| crystal | functional | remark | Cahill–Pohl κ_min at 300 K [W/m-K] | κ_min (Cahill-Pohl, high-T limit) [W/m-K] | P-wave velocity V_P [km/s] | S-wave velocity [km/s] |
|---|---|---|---|---|---|---|
| amorphous Si26Te74 | r2SCAN+rVV10 | a learned potential made the glass; its conductivities tend to be high | 0.23 | 0.24 | 2.20 | 1.22 |
| amorphous Zn63Ga37 oxide | r2SCAN+rVV10 | a learned potential made the glass | 0.93 | 1.0 | 4.97 | 2.53 |
| amorphous C–H (82 at.% C and 18 at.% H, density 2.378 g/cm³) | r2SCAN+rVV10 | a learned potential made the glass | 1.9 | 4.1 | 12.5 | 7.28 |
| amorphous Si0.59Mg0.33Al0.08O1.63 | r2SCAN+rVV10 | a learned potential made the glass | 1.2 | 1.4 | 6.33 | 3.60 |
| amorphous S0.7As0.3 | r2SCAN+rVV10 | a learned potential made the glass; its conductivities tend to be high | 0.31 | 0.31 | 2.44 | 1.29 |
| amorphous Ge0.1Te0.77Se0.13 | r2SCAN+rVV10 | a learned potential made the glass; its conductivities tend to be high | 0.22 | 0.23 | 2.12 | 1.14 |
| amorphous Si0.23Te0.51Se0.26 | r2SCAN+rVV10 | a learned potential made the glass; its conductivities tend to be high | 0.24 | 0.24 | 2.19 | 1.19 |
| amorphous Si–C–H (88 at.% Si, 7 at.% C and 5 at.% H, density 2.243 g/cm³) | r2SCAN+rVV10 | a learned potential made the glass | 1.1 | 1.3 | 7.66 | 4.49 |